formula  symmetry  theory  remark  result
GaTi2  P6_3/mmc, no. 194  r²SCAN  -  net magnetic moment 0.7 μB per formula unit
GdKPd4  F-43m, no. 216  r²SCAN  -  total magnetic moment 7.1 μB per formula unit
RbPtBi  P213  GGA-PBEsol  -  net magnetic moment 0.00 μB/formula unit
SnV2W3  P4/nmm, no. 129  r²SCAN  the magnetic order is undecided  net magnetic moment 0.00 μB/formula unit
La3S4  I-43d  MS2  -  magnetic moment per formula unit 0.00 μB
Mg15Mo4O21  C2/m, no. 12  r2SCAN+U  -  net magnetic moment 0.00 μB/formula unit
Fe2TiO5  Cc  HSE  -  total magnetic moment 0.00 μB/formula unit
CoH2O2  P-3m1, no. 164  rev-vdW-DF2  other calculations of this phase find no net moment  total magnetization per formula unit 3.0 Bohr magnetons
Br6Na2U  Fm-3m, no. 225  r²SCAN  another spin order may be lower  net moment per formula unit 2.00 μB
NiPd4Pt  C2/m, no. 12  r²SCAN  -  total spin moment per formula unit 2.83 μB
AsCoO4  P3_121, no. 152  r2SCAN+U  -  magnetic moment 0.00 μB per formula unit
URu2Si2  I4/mmm  GGA-PBE  -  net magnetic moment 0.00 μB per formula unit
CeMgAg  P-62m  r²SCAN  the magnetic order is undecided  magnetic moment per formula unit 1.5 μB
CaO6Ru2Sr  I-42m, no. 121  GGA-PBE  another spin order may be lower  net magnetic moment 3.82 μB per formula unit
BaBeS2  P2_1/c, no. 14  r2SCAN+rVV10  -  total spin moment 0.00 μB per formula unit
Pd5Cl14  C2/m  r2SCAN+rVV10  -  total magnetic moment 0.00 μB per formula unit
NiScSn  Pnma, no. 62  r²SCAN  -  total magnetic moment 0.00 μB/formula unit
BeF30Mg4Si5  P-1, no. 2  r²SCAN  -  magnetic moment 0.00 μB per formula unit
CaSnBr4  P21/m  r2SCAN+rVV10  -  magnetic moment 0.00 μB per formula unit
O4SbSc  P2_1/c, no. 14  r²SCAN  -  total magnetic moment per formula unit 0.00 μB
GeMn2Pt  P4/mmm, no. 123  WC  doubtful: the result may owe much to the strain of another method's geometry; other calculations of this phase find no net moment  magnetic moment 6.15 μB per formula unit
CFe2NiTa3  Fd-3m, no. 227  GGA-PBE  another spin order may be lower  magnetic moment 1.71 μB per formula unit
MoNb2Pt  Ama2, no. 40  r²SCAN  -  total spin moment 0.00 μB per formula unit
AsISe  Pmn2_1, no. 31  r²SCAN  -  total spin moment 0.00 μB/formula unit